crystal  functional  result
monoclinic Y$_2$SiO$_5$(10$\bar{1}$) covered by hexagonal CdSe(10$\bar{1}$0)  r2SCAN+rVV10 with HSE06 band edges  valence band offset ΔE$_v$ (positive if lower in Y$_2$SiO$_5$) 2.41 eV; conduction band offset ΔE$_c$ (positive if lower in Y$_2$SiO$_5$) -2.69 eV
cubic GaP(110) covered by zinc-blende BeTe(110)  r2SCAN+rVV10  valence band offset ΔE$_v$ (positive if lower in GaP) 0.40 eV
R3m InSe(0001) on P63/mmc MoTe2(0001)  r2SCAN+rVV10 with HSE06 band edges  valence band offset ΔE$_v$ (positive if lower in MoTe$_2$) -0.46 eV; conduction band offset ΔE$_c$ (positive if lower in MoTe$_2$) -0.55 eV
tetragonal RbN$_3$(112) covered by rock-salt NiO(100)  r2SCAN+rVV10 with HSE06 band edges  valence band offset ΔE$_v$ (positive if lower in RbN$_3$) 0.95 eV; conduction band offset ΔE$_c$ (positive if lower in RbN$_3$) 0.02 eV